Simulation summary

Formula & Space group & Theory & Result \\
\hline
Sr3MnN3 & Cmcm & r²SCAN & vibrational entropy (50 K) 15.4 J/(mol K); vibrational entropy (100 K) 56.0 J/(mol K); vibrational entropy (200 K) 128.8 J/(mol K); vibrational entropy (298 K) 184.1 J/(mol K); vibrational entropy (600 K) 294.7 J/(mol K); vibrational entropy (1000 K) 380.8 J/(mol K) \\
HfV2C2 & No. 166 & PBEsol+DMFT & electronic heat capacity coefficient γ 6.115 mJ/(mol K²) \\